[r²SCAN] monoclinic ZrTaO4 (P21/c, #14) (remark: no self-trapped carrier was found): electron self-trapping energy = 0.00 eV